Computed values

PBEsol with spin–orbit coupling run on intermetallic YPt2In in #194 finished: superconducting gap parameter Δ = 0.049 meV, London penetration length = 54 nm, ξ = 1400 nm, renormalized Sommerfeld coefficient γ_0(1 + λ_ep) = 8.6 mJ/(K² mol of formula units), N(E_F) for both spins = 0.64 per eV per atom, unscreened plasma energy ħω_pl = 4.4 eV
r²SCAN run on intermetallic MnFe3(0001) slab in #194, outermost layer MnFe3, subsurface MnFe3 finished: outward displacement of the outermost Mn atoms relative to the slab centre = 0.28 Å, outward displacement of the outermost Fe atoms relative to the slab centre = -0.10 Å
r2SCAN+rVV10 run on Bi7Sb (bismuth antimonide) in #8 finished: first-neighbor distance r(Bi–Sb) = 2.98 Å, Bi–Bi nearest-neighbor distance = 3.06 Å
r2SCAN+rVV10 run on ZrI2Br in #63 finished: average net Bader charge per Zr atom = 1.74 e, average net Bader charge per I atom = -0.55 e, average net Bader charge per Br atom = -0.64 e
r²SCAN run on CrNi14Si (chromium nickel silicide) in #123 finished: plasma frequency ω_p = 3.60 eV, v_F,rms = 2.14 ×10⁵ m/s, ρλ = 11.0 ×10⁻¹⁶ Ω m², smallest principal plasma frequency = 3.00 eV, largest intraband plasma frequency = 3.86 eV, resistivity × MFP along the best axis = 9.90 ×10⁻¹⁶ Ω m²
r2SCAN+rVV10 run on a-SiO2–MgO–B2O3 (67.4 mol% SiO2, 25.7 mol% MgO, 7 mol% B2O3) (remark: a learned potential made the glass) finished: high-frequency relative permittivity (ε_∞) = 2.28, static dielectric constant = 4.89
HSE run on zinc oxide (ZnO), defect pair of substitutional N on the O site and a vacant O site finished: net spin magnetic moment m_s at defect charge +2 = 1 Bohr magnetons, net spin magnetic moment m_s at defect charge +1 = 0 Bohr magnetons, net spin magnetic moment m_s at defect charge -1 = 0 Bohr magnetons
HSE run on GaAl2Sb3 (gallium aluminum antimonide) in #119 finished: computed smallest direct gap = 1.43 eV
HSE run on Ba2PrRuO6 (barium praseodymium ruthenium oxide) in #12 (remark: 4f levels left out) finished: computed bandgap = 2.37 eV
r2SCAN+rVV10 run on NaLiCeCl6 (sodium lithium cerium chloride) in #163 finished: energy above the ground-state hull = 4 meV/atom, cohesion energy = 3.89 eV atom⁻¹, calculated density = 2.79 g/cm3
r²SCAN run on ordered YP0.8Sb0.2 in #166, -4.5% biaxial (10-10) strain at constant perpendicular cell length finished: mean NN distance = 2.751 Å, minimum distance from Y to its nearest neighbors = 2.715 Å, maximum first-shell bond length around yttrium = 3.008 Å
r²SCAN run on LaCuSi (lanthanum copper silicide) in #187 finished: abs(C_Q) for Cu = 52.3 MHz, frequency of the uppermost Cu NQR line = 26.1 MHz, V_zz at the Si nucleus = -0.19 ×10²¹ V/m², (V_xx − V_yy)/V_zz at the Si site = 0.00